Computed values

MoTaNaO₆ (space group Cm) | r²SCAN+rVV10 | net magnetization 0.0 μB/atom
NiFe2TiO6 (space group Imma) | r²SCAN+U | net magnetization 0.1 μB/atom
CuSrLi₃N₂ (space group Imma) | r²SCAN | net magnetization 0.0 μB/atom
HgCa₂P₂ (space group Pmmn) | HSE | net magnetization 0.0 μB/atom
Tc₃Re (space group Pm3̄m) | r²SCAN | net magnetization 0.0 μB/atom
Zr2In (space group Cmmm) | r²SCAN | net magnetization 0.2 μB/atom
ScHf2Cl7 (space group P312) | r²SCAN+rVV10 | net magnetization 0.0 μB/atom
InAu₃, (100) slab, about 7 Å thick, with Co for the outermost Au | DFT-LDA | net magnetization 0.9 μB/atom
MnCoF₆ (space group C2/c) | r²SCAN+U | net magnetization 0.0 μB/atom
MnF₃ (manganese(III) fluoride) (space group Pm3̄m) | r²SCAN | net magnetization 1.0 μB/atom
V₂MnO₅ (space group C2/c) | r²SCAN+U | net magnetization 0.9 μB/atom
Al₃LiB₂O₈ (space group Pmc2₁) | r²SCAN | net magnetization 0.0 μB/atom
Ga₄In₂O₉ (space group P6₃/mcm) | r²SCAN | net magnetization 0.0 μB/atom
AlSr₂SbO₆ (space group R3̄) | r²SCAN | net magnetization 0.0 μB/atom
Bi₃Ca₂SrCs₃ (space group Pmmn) | r²SCAN+rVV10 | net magnetization 0.0 μB/atom
Ru₂Rb₃F₉ (space group R3m) | r²SCAN+rVV10 | net magnetization 0.0 μB/atom